Simulation summary

PBE0 predicts that As1 Cs14 F39 Zr7 (P3, trigonal) has a unit cell volume (Z = 1) of 1320 Å³ and a volume per atom of 21.64 Å³.